Simulation summary

K2Te (potassium telluride) (Fm-3m, #225) / PET-MAD-S 1.6 (machine-learned potential) / conventional cell volume 542.1 Å³ / number of atoms in the cell 12
TcCl2F5 (P-1, #2) / r2SCAN+rVV10 / conventional cell volume (8 atoms) 149.9 Å³ / volume per atom 18.74 Å³
Zr6FeTeS (P-6) / DFT-PBEsol / conventional cell volume (Z = 1) 171.7 Å³
SnGe (Pmma, #51) / DFT-PBE / conventional cell volume (4 atoms) 122.1 Å³ / volume per atom 30.53 Å³
MnNiCa2O6 (R3, #146) / r2SCAN+U / conventional cell volume (hexagonal axes) 340.8 Å³ / number of atoms in the cell 30 / volume per atom 11.36 Å³
Pb3PdNi2Lu3 (P-62m, #189) / DFT-PBEsol / conventional cell volume 181.5 Å³ / number of atoms in the cell 9 / volume per atom 20.16 Å³
MgNiHfO4 (P4122) / PBE+U / conventional cell volume (28 atoms) 330.4 Å³ / volume per atom 11.80 Å³
CoCu2 (I4/mmm) / DFT-PBEsol / conventional cell volume (Z = 2) 66.23 Å³ / volume per atom 11.04 Å³
Tl2SeSO5 (P1, #1) / DFT (LDA) / conventional cell volume (Z = 1) 157.0 Å³ / volume per atom 17.44 Å³
purple plague (AuAl2) / WC / conventional cell volume 217.8 Å³ / number of atoms in the cell 12 / volume per atom 18.15 Å³
wurtzite GaP (P63mc) / RPBE+D3 / conventional cell volume 84.30 Å³ / number of formula units Z 2
InPd2 (R3m, #160) / DFT (LDA) / conventional cell volume (hexagonal axes) 145.2 Å³ / number of formula units Z 3 / volume per atom 16.13 Å³
TaTi2LaO8 (I-4m2, #119) / MACE-MPA-0 (machine-learned potential) / conventional cell volume (Z = 2) 322.8 Å³ / volume per atom 13.45 Å³
PaCs2TeI5 (I4mm, #107) / r2SCAN+rVV10 / conventional cell volume (18 atoms) 811.3 Å³
Ga3Pd2RhHf3 (P-6, #174) / DFT-r2SCAN / conventional cell volume (9 atoms) 151.8 Å³
CsPt4P3 (P4/mmm) / r2SCAN+rVV10 / conventional cell volume (8 atoms) 161.0 Å³
ZnMgO2 (P3m1, #156) / SevenNet-0 (machine-learned potential) / conventional cell volume 98.51 Å³ / number of formula units Z 2
Cu3Ir2Ni (Pmmm, #47) / DFT-PBEsol / conventional cell volume 73.48 Å³ / number of atoms in the cell 6
Sn5CdO6 (Cm, #8) / MACE-MPA-0+D3(BJ) (machine-learned potential) / conventional cell volume (Z = 2) 432.3 Å³
Hg2NaO2I (P6_222, #180) / r2SCAN+rVV10 / conventional cell volume (Z = 3) 380.9 Å³
Ni2CoFe2Mn (P2/m, #10) / PET-OMat-S (machine-learned potential) / conventional cell volume 70.00 Å³ / number of formula units Z 1 / volume per atom 11.67 Å³
ZrSb2 (zirconium diantimonide) (P4/nmm, #129) / DFT-r2SCAN / conventional cell volume 147.6 Å³ / number of atoms in the cell 6 / volume per atom 24.60 Å³
Ca3LuNP2 (Immm) / AM05 / conventional cell volume 296.5 Å³ / number of formula units Z 2
NbOBr2 (C2) / HSE06+D3 / conventional cell volume (16 atoms) 352.2 Å³
Fe2O3·2H2O (C2, #5) / r2SCAN+U+rVV10 / conventional cell volume 231.9 Å³ / number of formula units Z 2
Mo7W (P2/m, #10) / PET-MAD-S 1.6 (machine-learned potential) / conventional cell volume 126.8 Å³ / number of atoms in the cell 8 / volume per atom 15.85 Å³
HfVI6 (P-31m) / DFT (LDA) (remark: not the ground state) / conventional cell volume (8 atoms) 266.9 Å³
CeAsO4Cl (C2/m, #12) / DFT-r2SCAN / conventional cell volume 459.5 Å³ / number of atoms in the cell 28
LiCl3 (P21/m) / r2SCAN+rVV10 / conventional cell volume (8 atoms) 177.3 Å³ / volume per atom 22.16 Å³
Al12Mo2NbTa (Pmmm, #47) / PET-OMat-S (machine-learned potential) / conventional cell volume (16 atoms) 249.2 Å³
Sr2Sb2O2S3 (C2/m, #12) / MACE-MPA-0 (machine-learned potential) / conventional cell volume (Z = 2) 406.0 Å³
ZnCu2Pd2 (R3m, #160) / HSE06+D3 / conventional cell volume (hexagonal axes) 381.6 Å³ / number of atoms in the cell 30